Compound & Space group & Method & Result \\
\hline
Li2Zn3Te4 & P-43m & GGA-PBEsol & unit cell volume 233.8 Å³; number of formula units Z 1 \\
SnHf2N & R3m & r²SCAN & volume of the unit cell (hexagonal axes, 12 atoms) 199.4 Å³; volume per atom 16.62 Å³ \\
HfMg4N4 & Pbam & r²SCAN & conventional cell volume 224.5 Å³; number of atoms in the cell 18; volume per atom 12.47 Å³ \\
HfSi3O8 & C2/m & GGA-PBEsol & unit-cell volume 213.6 Å³; number of formula units Z 2 \\
Al2BaTe4 & P4/nbm & HSEsol & unit cell volume 478.5 Å³; number of formula units Z 2 \\
TlPd5 & Cmmm & HSE & conventional cell volume (12 atoms) 191.6 Å³ \\
Li2Ge2S3 & C2/m & MS2 & unit cell volume (Z = 2) 283.0 Å³; volume per atom 20.21 Å³ \\
orthorhombic SiP & - & vdW-DF2 & volume of the conventional unit cell 1092 Å³; number of atoms in the cell 48; volume per atom 22.75 Å³ \\